formula	space group	theory	result
C24H26N4	P-1	r²SCAN+rVV10	carbon 2p occupation number per atom 2.9; centre of gravity of the occupied C 2p states with respect to the top of the valence band -5.08 eV; hydrogen 1s occupation number per atom 0.7; centre of gravity of the occupied H 1s states with respect to the top of the valence band -6.00 eV; nitrogen 2p occupation number per atom 3.3; centre of gravity of the occupied N 2p states with respect to the top of the valence band -4.08 eV
Sr2Ag3Al5	Ibam	r²SCAN	silver 4d occupation number per atom 9.8; Ag 4d-band center vs. EF (occupied states) -5.47 eV; aluminum 3p occupation number per atom 2.5; Al 3p-band center vs. EF (occupied states) -2.54 eV
Ba5Ru2O10	C2221	r²SCAN	barium 5p occupation number per atom 5.9; centre of gravity of the occupied Ba 5p states with respect to the top of the valence band -11.32 eV; ruthenium 4d occupation number per atom 5.6; centre of gravity of the occupied Ru 4d states with respect to the top of the valence band -4.13 eV; oxygen 2p occupation number per atom 5.1; centre of gravity of the occupied O 2p states with respect to the top of the valence band -2.45 eV
Y2NS	R3m	r²SCAN	yttrium 4d occupation number per atom 1.7; Y 4d-band center vs. EF (occupied states) -3.29 eV; nitrogen 2p occupation number per atom 4.1; N 2p-band center vs. EF (occupied states) -3.61 eV; sulfur 3p occupation number per atom 4.7; S 3p-band center vs. EF (occupied states) -4.40 eV
LaRh2Si2 (lanthanum rhodium silicide)	I4/mmm	r²SCAN	silicon 3p occupation number per atom 2.7; Si 3p-band center vs. EF (occupied states) -3.76 eV
MnIn2O5 (manganese indium oxide)	Pnma	r²SCAN+U	oxygen 2p occupation number per atom 4.9; centre of gravity of the occupied O 2p states with respect to the top of the valence band -2.69 eV
Sc6ON5	C2/m	r²SCAN	scandium 3d occupation number per atom 1.4; Sc 3d-band center vs. EF (occupied states) -4.09 eV; oxygen 2p occupation number per atom 5.0; O 2p-band center vs. EF (occupied states) -6.18 eV; nitrogen 2p occupation number per atom 4.3; N 2p-band center vs. EF (occupied states) -4.03 eV
La-Cu-Zn compound La2CuZn	P4/mmm	r²SCAN	lanthanum 5d occupation number per atom 2.5; La 5d-band center vs. EF (occupied states) -1.72 eV; lanthanum 4f occupation number per atom 0.2; La 4f-band center vs. EF (occupied states) -1.17 eV; copper 3d occupation number per atom 9.7; Cu 3d-band center vs. EF (occupied states) -2.89 eV
BaAtCl	Pnma	r²SCAN+rVV10	barium 5p occupation number per atom 6.0; centre of gravity of the occupied Ba 5p states with respect to the top of the valence band -12.05 eV; astatine 6p occupation number per atom 5.7; centre of gravity of the occupied At 6p states with respect to the top of the valence band -1.03 eV; chlorine 3p occupation number per atom 5.8; centre of gravity of the occupied Cl 3p states with respect to the top of the valence band -2.57 eV
TiSn2O4 (titanium tin oxide)	P4_2/mbc	r²SCAN	titanium 3d occupation number per atom 1.9; centre of gravity of the occupied Ti 3d states with respect to the top of the valence band -4.71 eV; tin 5s occupation number per atom 1.6; centre of gravity of the occupied Sn 5s states with respect to the top of the valence band -4.33 eV; tin 5p occupation number per atom 1.2; centre of gravity of the occupied Sn 5p states with respect to the top of the valence band -3.61 eV
Mg-Ag-In compound MgAgIn	P-62m	r²SCAN	silver 4d occupation number per atom 9.8; Ag 4d-band center vs. EF (occupied states) -5.55 eV; indium 5s occupation number per atom 1.5; In 5s-band center vs. EF (occupied states) -5.61 eV; indium 5p occupation number per atom 2.8; In 5p-band center vs. EF (occupied states) -3.14 eV
Zr3PtC (zirconium platinum carbide)	Cmcm	r²SCAN	zirconium 4d occupation number per atom 2.9; Zr 4d-band center vs. EF (occupied states) -2.25 eV; platinum 5d occupation number per atom 8.8; Pt 5d-band center vs. EF (occupied states) -3.89 eV; carbon 2p occupation number per atom 3.3; C 2p-band center vs. EF (occupied states) -2.94 eV
C12H10CuN2O8	P-1	r²SCAN+rVV10	carbon 2p occupation number per atom 2.4; centre of gravity of the occupied C 2p states with respect to the top of the valence band -5.65 eV; oxygen 2p occupation number per atom 4.8; centre of gravity of the occupied O 2p states with respect to the top of the valence band -4.58 eV
Sm2SCl4	C2/c	r²SCAN	samarium 5d occupation number per atom 1.6; sulfur 3p occupation number per atom 4.7; centre of gravity of the occupied S 3p states with respect to the top of the valence band -0.91 eV; chlorine 3p occupation number per atom 5.4; centre of gravity of the occupied Cl 3p states with respect to the top of the valence band -2.35 eV
quaternary Heusler TiFeCoSn	-	r²SCAN	titanium 3d occupation number per atom 3.0; Ti 3d-band center vs. EF (occupied states) -2.18 eV; iron 3d occupation number per atom 7.0; Fe 3d-band center vs. EF (occupied states) -1.89 eV; cobalt 3d occupation number per atom 7.9; Co 3d-band center vs. EF (occupied states) -2.34 eV
La4NSe2S	P2/m	r²SCAN+rVV10	lanthanum 5d occupation number per atom 1.8; La 5d-band center vs. EF (occupied states) -2.86 eV; lanthanum 4f occupation number per atom 0.2; La 4f-band center vs. EF (occupied states) -2.50 eV; nitrogen 2p occupation number per atom 4.0; N 2p-band center vs. EF (occupied states) -2.83 eV